DFT results

formula; symmetry; method; result
lanthanum yttriate (LaYO3); #11; GW (G₀W₀@r²SCAN); "calculated minimum direct band gap 4.58 eV; VBM quasiparticle weight Z 0.76; quasi-particle pole strength at the conduction band bottom 0.85; calculated E_g (with SOC) 4.58 eV; calculated direct band gap with SOC 4.58 eV"
Cs2Cu3SnF12; R-3m; r²SCAN+U; "calculated minimum direct band gap 3.11 eV; calculated E_g (with SOC) 3.11 eV"
ZnAlAsS; #160; DFT-HSE06; calculated minimum direct band gap 2.27 eV
Cu2MgSiTe4; #121; DFT-HSE06; "calculated minimum direct band gap 1.62 eV; calculated E_g (with SOC) 1.34 eV"
Ca3Sn2O7; Cmc21; GW (G₀W₀@r²SCAN); "calculated minimum direct band gap 5.13 eV; VBM quasiparticle weight Z 0.77; quasi-particle pole strength at the conduction band bottom 0.83; calculated E_g (with SOC) 5.07 eV; calculated direct band gap with SOC 5.13 eV"
RbKRuF6; #149; DFT-HSE06; calculated minimum direct band gap 2.52 eV
NaAg3In4S8; #166; DFT-HSE06; "calculated minimum direct band gap 0.86 eV; crystal density 5.48 g/cc; energy relative to competing phases 75 meV/atom"
C8H9N3S; P21; DFT-HSE06; "calculated minimum direct band gap 4.47 eV; calculated E_g (with SOC) 4.43 eV"